formula & space group & method & result \\
\hline
Ru2BiNaO6 & P4/mmm, no. 123 & DFT-r2SCAN & volume of the conventional unit cell (Z = 1) 118.7 Å³ \\
KO3Cl phase II & - & DFT-PBEsol & volume of the conventional unit cell (hexagonal axes, Z = 3) 244.0 Å³; volume per atom 16.27 Å³ \\
InBaSi & P63/mmc, no. 194 & DFT-r2SCAN & volume of the conventional unit cell 367.8 Å³; number of atoms in the cell 12 \\
ZnCdRbSb2 & Cmme, no. 67 & r2SCAN+rVV10 & volume of the conventional unit cell (Z = 4) 605.2 Å³ \\